DFT results

At the r2SCAN meta-GGA level, InAl2P3 in I-4m2 (at 8 GPa) shows a lowest optical phonon at the zone centre (negative if imaginary) of 81.53 cm⁻¹, a mean lattice thermal conductivity at 300 K of 32.45 W/(m K), a lattice thermal conductivity across the c axis at 300 K of 38.39 W/(m K) and a mean lattice thermal conductivity at 300 K with a single isotope of each element of 32.52 W/(m K).
At the DFT (PBEsol) level, Ni2AuCd in P4/mmm (+1% uniaxial strain along [100], other dimensions held) shows a lowest optical phonon at the zone centre (negative if imaginary) of 82.90 cm⁻¹.
According to DFT (PBEsol), Zr3SiSe in Cmcm (+2.4% (001) biaxial strain) has a lowest optical phonon at the zone centre (negative if imaginary) of 72.86 cm⁻¹.
According to SevenNet-l3i5 (machine-learned potential), MgLa2 in Cmcm (-0.5% (001) biaxial strain) has a lowest optical phonon at the zone centre (negative if imaginary) of 22.28 cm⁻¹.
According to r2SCAN meta-GGA, Cu3Ge in Pm-3m has a lowest optical phonon at the zone centre (negative if imaginary) of 134.6 cm⁻¹.
At the PET-OMAD-S (machine-learned potential) level, RbAgTe in P-6m2 shows a lowest optical phonon at the zone centre (negative if imaginary) of 57.87 cm⁻¹.
At the r2SCAN meta-GGA level, Sr4Sc4In3Ga in I4mm (+1% uniaxial strain parallel to [110]) shows a lowest optical phonon at the zone centre (negative if imaginary) of 59.78 cm⁻¹.
At the MACE-MPA-0 (machine-learned potential) level, Sr2Fe2OSe2F2 in I4/mmm (at 8 GPa) shows a lowest optical phonon at the zone centre (negative if imaginary) of 65.65 cm⁻¹.